YIrCuIn (space group F-43m), (110) surface
functional: DFT-r2SCAN
work function Φ: 3.8 eV

Sn6NiCo (space group C2/m, No. 12)
functional: DFT-r2SCAN
elastic stiffness C44: 51.6 GPa
elastic stiffness C55: 39.5 GPa
elastic stiffness C66: 35.3 GPa
elastic stiffness C15: -10.2 GPa
elastic stiffness C25: 7.3 GPa
elastic stiffness C35: 5.3 GPa